Computed values

[r²SCAN] BeK4P2 (Fdd2, no. 43): magnetic moment per atom = 0.0 μ_B/atom